{"formula": "Heusler GaTiNi₂", "xc": "revPBE", "unit cell volume (16 atoms) [Å³]": 208.6}
{"formula": "Mn₁₃Ge₂", "sg": "P1̄", "xc": "r2SCAN", "volume of the unit cell (Z = 1) [Å³]": 222.0}
{"formula": "LaPd4Al", "sg": "P4/mmm", "xc": "r2SCAN", "cell volume V (Z = 2) [Å³]": 205.9, "volume per atom [Å³]": 17.16}
{"formula": "Ti₅Y", "sg": "P6̄2m", "xc": "r2SCAN", "unit cell volume [Å³]": 118.1, "number of atoms in the cell": 6, "volume per atom [Å³]": 19.69}
{"formula": "Ga₂Zn₄La", "sg": "P2/m", "xc": "HSE06", "unit cell volume [Å³]": 129.4, "number of formula units Z": 1, "volume per atom [Å³]": 18.49}
{"formula": "TiHfSr₂O₆", "sg": "P4/mmm", "xc": "r2SCAN", "volume of the unit cell [Å³]": 129.6, "number of formula units Z": 1}
{"formula": "MoVMgO₄", "sg": "Imma", "xc": "r²SCAN+U", "unit cell volume [Å³]": 318.9, "number of formula units Z": 4}
{"formula": "Al₃Co₃Nb₂TaLi₃", "sg": "Imm2", "xc": "PBEsol", "cell volume [Å³]": 306.7, "number of formula units Z": 2}
{"formula": "GeSiN₂O", "sg": "Cm", "xc": "PBE", "unit cell volume (20 atoms) [Å³]": 261.8}
{"formula": "Au₂SbAsO₈", "sg": "C2", "xc": "MACE-MPA-0 (machine-learned potential)", "cell volume V (24 atoms) [Å³]": 430.7}
{"formula": "Sc11Cu4Zn9", "sg": "Cmmm", "xc": "r2SCAN", "unit-cell volume (48 atoms) [Å³]": 851.0}
{"formula": "PtCo₃Se₄S₄", "sg": "C2/m", "xc": "rVV10", "volume of the unit cell [Å³]": 433.1, "number of atoms in the cell": 24}
{"formula": "ZnCs₂Cl₂F₂", "sg": "Cmcm", "xc": "r²SCAN+rVV10", "unit cell volume [Å³]": 727.4, "number of formula units Z": 4, "volume per atom [Å³]": 25.98}
{"formula": "TaW₂ZrC₄", "sg": "C2/m", "xc": "vdW-DF2", "unit-cell volume [Å³]": 189.7, "number of formula units Z": 2}
{"formula": "CuCdPt₂", "sg": "P4/mmm", "xc": "r2SCAN", "unit cell volume [Å³]": 60.64, "number of atoms in the cell": 4}
{"formula": "YAg2Zn2", "sg": "I4/mmm", "xc": "LDA", "cell volume V (Z = 2) [Å³]": 178.8, "volume per atom [Å³]": 17.88}
{"formula": "Pb₄SeS₂Te", "sg": "Cmmm", "xc": "HSE06", "volume of the conventional unit cell [Å³]": 470.4, "number of formula units Z": 2, "volume per atom [Å³]": 29.40}
{"formula": "Au7Zn2Al2", "sg": "Imm2", "xc": "r2SCAN", "volume of the unit cell (22 atoms) [Å³]": 364.8}
{"formula": "Zn₂Si₂P₃Sb", "sg": "C2", "xc": "r2SCAN", "conventional cell volume [Å³]": 332.7, "number of formula units Z": 2}
{"formula": "Ba2TiSnO6", "sg": "Fm-3m", "xc": "SevenNet-l3i5 (machine-learned potential)", "unit cell volume [Å³]": 555.7, "number of atoms in the cell": 40}
{"formula": "In3TaF6", "sg": "P-1", "xc": "r2SCAN", "cell volume (Z = 4) [Å³]": 770.4, "volume per atom [Å³]": 19.26}
{"formula": "AlMg₈Si₇As₁₆", "sg": "P4̄", "xc": "r2SCAN", "unit cell volume (32 atoms) [Å³]": 754.2, "volume per atom [Å³]": 23.57}
{"formula": "HfNb₂Sr₃O₉", "sg": "P3̄m1", "xc": "PBEsol", "cell volume (15 atoms) [Å³]": 198.3, "volume per atom [Å³]": 13.22}
{"formula": "Pb3SnTi2O9", "sg": "P4mm", "xc": "SevenNet-l3i5 (machine-learned potential)", "conventional cell volume (Z = 1) [Å³]": 217.9}